{"compound": "Bi2 Ca1 F4 Se2", "space_group": "I4/mmm", "method": "r²SCAN", "conventional cell volume [Å³]": 315.2, "number of formula units Z": 2}
{"compound": "ZrTi2C3", "space_group": "P-3m1", "method": "SevenNet-0 (machine-learned potential)", "conventional cell volume (Z = 1) [Å³]": 67.31}
{"compound": "Ca5MgB2N6", "space_group": "Cmmm", "method": "r²SCAN", "conventional cell volume [Å³]": 391.7, "number of atoms in the cell": 28, "volume per atom [Å³]": 13.99}
{"compound": "ordered Hf0.25Zr0.75O2", "space_group": "P-42m", "method": "SevenNet-0 (machine-learned potential)", "conventional cell volume [Å³]": 139.5, "number of atoms in the cell": 12, "volume per atom [Å³]": 11.62}
{"compound": "stannite Cu2ZnGeS4", "space_group": "I-42m", "method": "PET-MAD-S 1.6 (machine-learned potential)", "conventional cell volume (16 atoms) [Å³]": 296.9}
{"compound": "BaSrCaFeS6", "space_group": "F-43m", "method": "r²SCAN", "conventional cell volume (Z = 4) [Å³]": 943.0, "volume per atom [Å³]": 23.58}
{"compound": "Nb1 Os1 Sb1", "space_group": "F-43m", "method": "GAM", "conventional cell volume [Å³]": 236.8, "number of atoms in the cell": 12}
{"compound": "Sc4PtPd2Zn", "space_group": "R-3m", "method": "r2SCAN+rVV10", "conventional cell volume (hexagonal axes, 24 atoms) [Å³]": 426.5}
{"compound": "Au2 In1 Lu1", "space_group": "Fm-3m", "method": "PBE", "conventional cell volume (Z = 4) [Å³]": 333.4}
{"compound": "B4 H2 U2 Zr1", "space_group": "R-3m", "method": "PBE", "conventional cell volume (hexagonal axes, Z = 6) [Å³]": 567.0, "volume per atom [Å³]": 10.50}
{"compound": "Cd3 Cu8 Se8 Sn4 Te8 Zr1", "space_group": "Imm2", "method": "r2SCAN+rVV10", "conventional cell volume (Z = 2) [Å³]": 1735, "volume per atom [Å³]": 27.11}
{"compound": "As2 O5 Zr1", "space_group": "P2/c", "method": "r2SCAN+rVV10", "conventional cell volume [Å³]": 223.4, "number of atoms in the cell": 16}